DFT results

ordered CdSe0.4Te0.6 (space group Imm2, orthorhombic) / bond-order (force field) / unit-cell volume (20 atoms) 625.5 Å³ / volume per atom 31.27 Å³
K2Lu2GeSe5 (space group R3m) / r2SCAN+rVV10 / unit-cell volume (hexagonal axes, 30 atoms) 796.5 Å³